With r2SCAN, we obtain for CaNi3Ge2 (space group P6/mmm) an atomic volume of 14.9 Å^3/atom.